molybdenum sesquioxide (R3̄c, No. 167) by r²SCAN → cell volume V (hexagonal axes, Z = 6) 315.2 Å³, volume per atom 10.51 Å³